Simulation summary

Ge2SeTe (space group Pm)
functional: rev-vdW-DF2
unit-cell volume: 215.3 Å³
number of atoms in the cell: 8

PbAl2P2Te2S8 (space group P1)
functional: r2SCAN+rVV10
unit cell volume: 420.0 Å³
number of atoms in the cell: 15

tetragonal SrC2 (space group I4/mmm)
functional: BLYP
cell volume V: 120.4 Å³
number of formula units Z: 2

orthorhombic ordered Si₀.₅Ge₀.₅ (space group Pmna)
functional: DFT (PBE)
unit-cell volume: 176.7 Å³
number of atoms in the cell: 8
volume per atom: 22.09 Å³

trigonal KCdTlCl₆ (space group P312)
functional: HSE06 hybrid DFT
unit cell volume: 279.5 Å³
number of atoms in the cell: 9
volume per atom: 31.06 Å³

tetragonal TaSbO₅ (space group I4mm)
functional: SevenNet-0 (machine-learned potential)
volume of the conventional unit cell (Z = 2): 263.9 Å³

tetragonal MgCdGe₂As₄ (space group I4̄)
functional: r2SCAN meta-GGA
unit cell volume: 399.0 Å³
number of formula units Z: 2

orthorhombic IrCoNi₂Al₄ (space group Pmmm)
functional: PET-OMat-S (machine-learned potential)
unit-cell volume: 99.39 Å³
number of formula units Z: 1
volume per atom: 12.42 Å³

orthorhombic Ti₂RuNiGe₂ (space group Pmn2₁)
functional: r2SCAN meta-GGA
unit cell volume (12 atoms): 174.2 Å³
volume per atom: 14.52 Å³

orthorhombic BaAgCuS₂ (space group Cmme)
functional: r2SCAN+SOC
unit cell volume (20 atoms): 440.0 Å³
volume per atom: 22.00 Å³

α-Ti
functional: PET-OMat-S (machine-learned potential)
conventional cell volume (2 atoms): 34.66 Å³

monoclinic ordered Hf₀.₅Ti₀.₅Si₂ (space group C2/m)
functional: MACE-MPA-0 (machine-learned potential)
cell volume V: 366.3 Å³
number of atoms in the cell: 24

orthorhombic Ni₃Si₆As₂P₇ (space group Imm2)
functional: r2SCAN meta-GGA
unit-cell volume (Z = 2): 636.8 Å³
volume per atom: 17.69 Å³

rhombohedral BaBi₂Ga₂O₇ (space group R32)
functional: HSE06 hybrid DFT
volume of the conventional unit cell (hexagonal axes, 36 atoms): 673.0 Å³

cubic MgHfCuAu (space group F4̄3m)
functional: r2SCAN meta-GGA
volume of the unit cell (Z = 4): 273.3 Å³

tetragonal Ga₂Al (space group P4/mmm)
functional: DFT (PBEsol)
unit-cell volume: 53.07 Å³
number of atoms in the cell: 3
volume per atom: 17.69 Å³